r2SCAN predicts that Cs2B12Cl12 (R-3) has an electron mass (in the ab plane) of 0.97 m_e and an electron mass (along c) of 2.1 m_e. r²SCAN+rVV10 predicts that Cs2Ag2US4 (C2/m) has an electron mass (at 2° from a) of 2.5 m_e, an electron mass (along b) of 2.9 m_e and an electron mass (at 2° from the normal to the ab plane) of 8.5 m_e. r²SCAN+rVV10 predicts that C18H6F18N2 (P-1) has an electron mass (at 2° from a) of 1.7 m_e and an electron mass (along b) of 5.0 m_e. r2SCAN gives CuMgO2 (I41/amd) an electron mass (in the ab plane) of 1.1 m_e and an electron mass (along c) of 29 m_e. r²SCAN+U gives Na3CoO4 (Fmm2) an electron mass (along a) of 4.3 m_e, an electron mass (along c) of 7.5 m_e and an electron mass (along b) of 47 m_e. r2SCAN gives SrLa2PtO6 (P21/c) an electron mass (along b) of 1.4 m_e, an electron mass (along a) of 2.4 m_e and an electron mass (normal to the ab plane) of 3.0 m_e. r2SCAN predicts that LaGdHf2O7 (Imma) has an electron mass (along b) of 7.6 m_e, an electron mass (along c) of 12 m_e and an electron mass (along a) of 17 m_e. r2SCAN predicts that PdSi3P4 (I-42m) has an electron mass (in the ab plane) of 0.32 m_e and an electron mass (along c) of 2.1 m_e. r²SCAN+rVV10 gives K2RaSnTe4 (I-42m) an electron mass (in the ab plane) of 0.43 m_e and an electron mass (along c) of 0.37 m_e. r²SCAN+U predicts that BaEr2CoO5 (Pnma) has an electron mass (along c) of 5.2 m_e, an electron mass (along a) of 6.3 m_e and an electron mass (along b) of 6.4 m_e. r²SCAN+rVV10 gives NaLiYCl5 (C2/c) an electron mass (at 7° from c) of 0.82 m_e and an electron mass (at 7° from the normal to the bc plane) of 3.6 m_e. r²SCAN+rVV10 predicts that Fr3K2AgSb2 (R-3m) has an electron mass (in the ab plane) of 0.18 m_e and an electron mass (along c) of 0.16 m_e.